Computed values

With HSE, we obtain for a vacancy on the Hf sublattice in Ba2HfSe2S2 (I4/mmm) (remark: further charges may be stable) a (0/2+) level relative to the valence band maximum of 0.86 eV, a (0/2+) level's depth below the conduction band minimum of 0.55 eV, a (4-/0) level relative to the valence band maximum of 1.31 eV and a (4-/0) level's depth below the conduction band minimum of 0.09 eV. Calculations on In on Zn's site next to a vacancy of Zn in zinc-blende ZnSe (F-43m) with HSE (remark: the host may rearrange around In_Zn–v_Zn(+1)) yield a (0/+) level relative to the valence band maximum of 0.30 eV and a (0/+) level's depth below the conduction band minimum of 2.12 eV. With HSE, we obtain for a vacancy on the In sublattice in CuInZrSe3 (Cmcm) a (-/0) level relative to the valence band maximum of 0.00 eV and a (-/0) level's depth below the conduction band minimum of 0.79 eV. With HSE, we obtain for a Zr atom occupying an Y lattice site in y-Y2Si2O7 a (0/+) level relative to the valence band maximum of 5.22 eV, a (0/+) level's depth below the conduction band minimum of 1.85 eV, a (3-/2-) level relative to the valence band maximum of 6.60 eV and a (3-/2-) level's depth below the conduction band minimum of 0.47 eV. Calculations on a F atom occupying an O lattice site in post-aragonite BaCO3 (Wyck. 4e, frac. coords [0.25, 0.55, 0.63]) with HSE (remark: further charges may be stable) yield a (-/+) level relative to the valence band maximum of 3.66 eV and a (-/+) level's depth below the conduction band minimum of 2.81 eV. With HSE, we obtain for a Ta atom occupying a Zr lattice site paired with a C atom occupying an O lattice site in monoclinic ZrO2 (remark: at or just beyond a band edge in HSE06) a (2-/-) level relative to the valence band maximum of 5.26 eV and a (2-/-) level's depth below the conduction band minimum of -0.05 eV. Calculations on a C atom occupying an As lattice site in orthorhombic ZnAs with HSE yield a (-/0) level relative to the valence band maximum of 0.00 eV and a (-/0) level's depth below the conduction band minimum of 0.90 eV. With HSE, we obtain for an Al atom occupying a Si lattice site in SiSeS (C2/m) (remark: further charges may be stable) a (-/0) level relative to the valence band maximum of 0.63 eV and a (-/0) level's depth below the conduction band minimum of 2.51 eV. With HSE, we obtain for F on O's site in Ca2PdO4 (Pbam) (site 4h at 0.13 0.8 0.5) (remark: further charges may be stable) a (0/+) level relative to the valence band maximum of 1.70 eV and a (0/+) level's depth below the conduction band minimum of 0.74 eV. Calculations on a vacancy on the O sublattice in C17H17ClN2O3 (P-1) (2i site at (0.36, 0.1, 0.65)) with DD-RSH-CAM yield a (-/0) level relative to the valence band maximum of 4.10 eV, a (-/0) level's depth below the conduction band minimum of 1.16 eV, a (2-/-) level relative to the valence band maximum of 4.70 eV and a (2-/-) level's depth below the conduction band minimum of 0.56 eV. With r²SCAN, we obtain for a P atom occupying a Si lattice site in beta-Si3N4 a (-/+) level relative to the valence band maximum of 3.34 eV. With DD-RSH-CAM, we obtain for interstitial As in ferroelectric LiTaO3 (R3c) a (3+/5+) level relative to the valence band maximum of 3.59 eV, a (3+/5+) level's depth below the conduction band minimum of 3.09 eV, a (-/3+) level relative to the valence band maximum of 5.11 eV, a (-/3+) level's depth below the conduction band minimum of 1.58 eV, a (3-/-) level relative to the valence band maximum of 5.29 eV and a (3-/-) level's depth below the conduction band minimum of 1.39 eV. With r2SCAN with HSE06 band edges, we obtain for an Al atom occupying a Zn lattice site in NaZnPO4 (P21/c) a (-/+) level relative to the valence band maximum of 5.44 eV and a (-/+) level's depth below the conduction band minimum of 0.43 eV. With r2SCAN with HSE06 band edges, we obtain for a Ti atom occupying a Ta lattice site in Sr3Ta6Si4O26 (P-62m) a (-/0) level relative to the valence band maximum of 1.30 eV and a (-/0) level's depth below the conduction band minimum of 3.41 eV. Calculations on Br on Te's site in InGeTe3 (R-3) with DD-RSH-CAM yield a (-/+) level relative to the valence band maximum of 1.11 eV and a (-/+) level's depth below the conduction band minimum of 0.12 eV. With r2SCAN with HSE06 band edges, we obtain for a Si atom occupying a P lattice site in zuktamrurite (FeP2) a (0/+) level relative to the valence band maximum of 0.41 eV, a (0/+) level's depth below the conduction band minimum of 1.16 eV, a (-/0) level relative to the valence band maximum of 0.69 eV and a (-/0) level's depth below the conduction band minimum of 0.88 eV. Calculations on a P atom occupying a Se lattice site in GeAsSe (Pnna) with HSE yield a (0/+) level relative to the valence band maximum of 0.86 eV, a (0/+) level's depth below the conduction band minimum of 1.44 eV, a (-/0) level relative to the valence band maximum of 1.17 eV and a (-/0) level's depth below the conduction band minimum of 1.13 eV. With r2SCAN with HSE06 band edges, we obtain for interstitial Zr in Zr3O3N2 (Cmcm) (remark: further charges may be stable) a (3+/4+) level relative to the valence band maximum of 2.54 eV, a (3+/4+) level's depth below the conduction band minimum of 1.54 eV, a (2+/3+) level relative to the valence band maximum of 2.88 eV, a (2+/3+) level's depth below the conduction band minimum of 1.20 eV, a (+/2+) level relative to the valence band maximum of 2.92 eV and a (+/2+) level's depth below the conduction band minimum of 1.16 eV. Calculations on an As atom occupying a Si lattice site in SiS2 (P21/c) with r2SCAN+rVV10 with HSE06 band edges yield a (0/+) level relative to the valence band maximum of 1.68 eV, a (0/+) level's depth below the conduction band minimum of 2.40 eV, a (-/0) level relative to the valence band maximum of 2.13 eV and a (-/0) level's depth below the conduction band minimum of 1.96 eV. Calculations on Li in an interstitial position in Y2Te3 (R-3m) with r2SCAN+rVV10 with HSE06 band edges yield a (0/+) level relative to the valence band maximum of 1.48 eV and a (0/+) level's depth below the conduction band minimum of 0.04 eV. With HSE, we obtain for interstitial Li in HfS2 (P63/mmc) a (0/+) level relative to the valence band maximum of 1.85 eV and a (0/+) level's depth below the conduction band minimum of 0.03 eV. Calculations on a Ho atom occupying a Pd lattice site in PdSe (P42/mbc) (8g site at (0.11, 0.61, 0.25)) with DD-RSH-CAM (remark: further charges may be stable; 4f levels left out) yield a (0/+) level relative to the valence band maximum of 0.83 eV and a (0/+) level's depth below the conduction band minimum of 0.01 eV. With DD-RSH-CAM, we obtain for a vacancy on the As sublattice in K2LiInAs2 (Cmce) (8f (0, 0.1, 0.23)) (remark: further charges may be stable) a (+/2+) level relative to the valence band maximum of 0.11 eV, a (+/2+) level's depth below the conduction band minimum of 1.61 eV, a (0/+) level relative to the valence band maximum of 1.36 eV, a (0/+) level's depth below the conduction band minimum of 0.36 eV, a (-/0) level relative to the valence band maximum of 1.51 eV and a (-/0) level's depth below the conduction band minimum of 0.21 eV. Calculations on a vacancy on the Ca sublattice in CaAl4S7 (Pmn21) with HSE yield a (0/2+) level relative to the valence band maximum of 1.22 eV, a (0/2+) level's depth below the conduction band minimum of 3.30 eV, a (-/0) level relative to the valence band maximum of 1.38 eV, a (-/0) level's depth below the conduction band minimum of 3.14 eV, a (2-/-) level relative to the valence band maximum of 1.52 eV and a (2-/-) level's depth below the conduction band minimum of 3.00 eV. With r2SCAN with HSE06 band edges, we obtain for a Fe atom occupying a Ga lattice site in Ga2SbP (I-42d) a (-/0) level relative to the valence band maximum of 0.55 eV, a (-/0) level's depth below the conduction band minimum of 1.05 eV, a (2-/-) level relative to the valence band maximum of 1.31 eV and a (2-/-) level's depth below the conduction band minimum of 0.29 eV. With DD-RSH-CAM, we obtain for a Nb atom occupying a Zr lattice site in ZrSnS3 (Pnma) a (0/+) level relative to the valence band maximum of 0.81 eV, a (0/+) level's depth below the conduction band minimum of 0.84 eV, a (-/0) level relative to the valence band maximum of 1.30 eV, a (-/0) level's depth below the conduction band minimum of 0.34 eV, a (2-/-) level relative to the valence band maximum of 1.57 eV and a (2-/-) level's depth below the conduction band minimum of 0.08 eV. With HSE, we obtain for Se on the Ga site in GaPSeS3 (P1) a (+/2+) level relative to the valence band maximum of 0.00 eV, a (+/2+) level's depth below the conduction band minimum of 3.13 eV, a (0/+) level relative to the valence band maximum of 0.96 eV, a (0/+) level's depth below the conduction band minimum of 2.18 eV, a (-/0) level relative to the valence band maximum of 1.38 eV and a (-/0) level's depth below the conduction band minimum of 1.75 eV. With DD-RSH-CAM, we obtain for H in an interstitial position in Nb2OF8 (P2/c) a (0/+) level relative to the valence band maximum of 6.70 eV, a (0/+) level's depth below the conduction band minimum of 2.75 eV, a (-/0) level relative to the valence band maximum of 8.38 eV and a (-/0) level's depth below the conduction band minimum of 1.06 eV. Calculations on a Sn atom occupying an In lattice site in SrIn2S4 (Fddd) (32h site at (0.12, 0.25, 0.49)) with DD-RSH-CAM (remark: further charges may be stable) yield a (-/+) level relative to the valence band maximum of 2.96 eV and a (-/+) level's depth below the conduction band minimum of 0.86 eV. With r2SCAN+rVV10 with HSE06 band edges, we obtain for a N atom occupying a S lattice site in Cd4SeS3 (R3m) (site 3a: 0 0 0.06) (remark: further charges may be stable) a (-/0) level relative to the valence band maximum of 0.30 eV and a (-/0) level's depth below the conduction band minimum of 1.41 eV. Calculations on N on the Al site in InAl3N4 (Cm) (site 2a: 0.5 0 0.5) with r2SCAN with HSE06 band edges (remark: further charges may be stable) yield a (+/2+) level relative to the valence band maximum of 0.73 eV, a (+/2+) level's depth below the conduction band minimum of 2.77 eV, a (0/+) level relative to the valence band maximum of 1.74 eV, a (0/+) level's depth below the conduction band minimum of 1.77 eV, a (-/0) level relative to the valence band maximum of 2.15 eV and a (-/0) level's depth below the conduction band minimum of 1.35 eV. Calculations on a Ni atom occupying a Sn lattice site in stannite-type Ag2ZnSnS4 with DD-RSH-CAM yield a (0/+) level relative to the valence band maximum of 0.08 eV, a (0/+) level's depth below the conduction band minimum of 1.69 eV, a (-/0) level relative to the valence band maximum of 0.61 eV, a (-/0) level's depth below the conduction band minimum of 1.17 eV, a (2-/-) level relative to the valence band maximum of 0.88 eV and a (2-/-) level's depth below the conduction band minimum of 0.89 eV.